First-principles data

Q: What does r2SCAN give for CaAu3Sn3 in P21/m?
A: The Vzz(Ca) is -1.71 ×10²¹ V/m², the EFG asymmetry (Ca) is 0.46, the magnitude of e²qQ/h at the Ca site is 1.69 MHz and the highest ν_NQR(Ca) is 0.353 MHz.

Q: What does r2SCAN give for the Y-Co-Sn compound Y2CoSn2 in C2/m, monoclinic?
A: The Y 4d partial density of states at the Fermi level per eV per Y atom is 0.45, the Co 3d partial density of states at the Fermi level per eV per Co atom is 0.62, the Sn 5s partial density of states at the Fermi level per eV per Sn atom is 0.016 and the Sn 5p partial density of states at the Fermi level per eV per Sn atom is 0.19.

Q: What does r2SCAN give for Li4BeSiO2N2 in Pmmn?
A: The density is 2.12 g/cm^3 and the cohesive energy (E_coh) is 4.69 eV per atom.

Q: What does r2SCAN give for yttrium rhodium germanide (YRhGe) in Cmcm, orthorhombic?
A: The electronic density of states at the Fermi level N(EF) is 0.36 per eV per atom.

Q: What does r2SCAN give for 2H-GaAgO2?
A: The upper limit of the phonon spectrum is 700 1/cm, the phonon band centre is 325 1/cm, the equivalent Debye temperature for the first phonon frequency moment is 623 K, the max. phononic bandgap width is 12 1/cm, the zero-point energy correction is 60.4 meV/atom and the heat capacity per unit mass at constant volume and 298 K is 0.377 J/(g K).

Q: What does r²SCAN+D3(BJ) give for NOCl in Pnma?
A: The calculated Eg is 1.85 eV.

Task: estimate the PBEsol result for a slab model of the (11-20) surface of Ho2CF2 (thickness of about 7 Å, with substitution of the outermost Ho by Er).
Answer: ionization energy 2.95 eV

Q: What does r²SCAN with HSE06 band edges give for a S atom occupying a F lattice site (S_F) in Ruddlesden-Popper Zn2K3F7 (Wyck. 4e, frac. coords [0, 0, 0.31]) (remark: further charges may be stable)?
A: The zero-phonon line for hole capture in charge state -1 is 3.36 eV.

Task: estimate the PBEsol result for ZrMgK2Se3S in Pm, monoclinic.
Answer: calculated Eg 0.88 eV

Task: estimate the HSE06 result for actinium oxide (Ac2O3) in C2/m, monoclinic.
Answer: calculated Eg 4.67 eV

Task: estimate the r2SCAN result for Li2PO2N in Cmc21, orthorhombic.
Answer: convex hull distance ΔE_hull 0.0 meV/atom, cohesive energy (E_coh) 4.89 eV per atom and density 2.65 g/cm^3

Task: estimate the SCAN+rVV10 result for K2Ba2SbBi in P4mm (remark: doubtful).
Answer: hole effective mass (harmonic mean over directions) 0.971 m_e

Task: estimate the r2SCAN result for Y8SiSe3S3 in R-3m, rhombohedral.
Answer: L* (CIELAB colour) 66, CIE a* 3, CIELAB b* 13 and chroma C* 13

Task: estimate the HSE06 with spin–orbit coupling result for holes in cubic double perovskite WZnBa2O6.
Answer: peak thermoelectric power factor per relaxation time at 300 K 67 ×10¹⁰ W/(m K² s), peak thermoelectric power factor per relaxation time at 600 K 95 ×10¹⁰ W/(m K² s) and peak thermoelectric power factor per relaxation time at 900 K 100 ×10¹⁰ W/(m K² s)

Task: estimate the r2SCAN result for MgAu2S4O16 in Fdd2, orthorhombic.
Answer: highest infrared-active longitudinal optical mode frequency 1355 1/cm

Q: What does a learned potential, on slabs that it relaxed and DFT didn't give for hafnium germanide (Hf5Ge4) in Pnma, orthorhombic?
A: The area-weighted surface energy of the Wulff shape (MLIP-relaxed slabs, no DFT relaxation) is 1.979 J m⁻², the percentage area of the dominant form in the equilibrium habit, from slabs optimised with a machine-learned interatomic potential and not DFT is 17 %, the equilibrium morphology flatness from MLFF-optimised slabs without DFT re-optimisation is 1.07, the Wulff shape elongation (MLIP-relaxed slabs, no DFT relaxation) is 1 and the Wulff shape sphericity (MLIP-relaxed slabs, no DFT relaxation) is 0.97.